Computed values

α-hafnium tungstate / r2SCAN / mean on site force constant (Hf) 350 N/m / mean on site force constant (W) 1045 N/m / mean on site force constant (O) 288 N/m
SrH4P2O6 in P-1 / r²SCAN+rVV10 / mean on site force constant (Sr) 123 N/m / mean on site force constant (H) 189 N/m / mean on site force constant (P) 992 N/m / mean on site force constant (O) 387 N/m
YAg₂ in I4/mmm / r2SCAN / mean on site force constant (Y) 110 N/m / mean on site force constant (Ag) 58 N/m